Computed values

Ga3AlIn2N6 (P31m) by GGA-PBEsol => conventional cell volume (Z = 1) 149.7 Å³
Ti4FeCu3 (P4/mmm) by r²SCAN (remark: doubtful) => conventional cell volume (Z = 1) 113.1 Å³
antiperovskite Sc3InN (Pm-3m) by MACE-MPA-0 (machine-learned potential) => conventional cell volume (5 atoms) 89.65 Å³
CaCoSi2O6 (C2/c) by MACE-MPA-0 (machine-learned potential) => conventional cell volume 464.7 Å³, number of formula units Z 4
RbKNiAs2 (Cmcm) by GGA-PBE => conventional cell volume (20 atoms) 579.6 Å³
C14H10 (P21) by rVV10 => conventional cell volume 453.5 Å³, number of atoms in the cell 48
Cu5CoAl4 (P4/mmm) by BEEF-vdW => conventional cell volume 131.5 Å³, number of formula units Z 1
AlBN2 (Pmc21) by GGA-PBE => conventional cell volume 65.44 Å³, number of atoms in the cell 8
CuGaSSe (Cc) by SevenNet-0 (machine-learned potential) => conventional cell volume (Z = 4) 332.2 Å³
Re2FeB6 (P63/mmc) by r²SCAN => conventional cell volume 155.2 Å³, number of formula units Z 2
Na4MnCu3F12 (Im-3m) by PBE+U => conventional cell volume (Z = 2) 530.8 Å³
IrCo4Si10 (I4/mmm) by GFN1-xTB (tight binding) => conventional cell volume 426.5 Å³, number of atoms in the cell 30, volume per atom 14.22 Å³